First-principles data

B3LYP run on β-K2SO4-type thallium selenate (remark: it relaxed far from the starting structure) finished: cell volume (Z = 4) = 600.0 Å³
HSE06 run on LaZrAs2 (space group R-3m) finished: unit cell volume (hexagonal axes, 12 atoms) = 288.5 Å³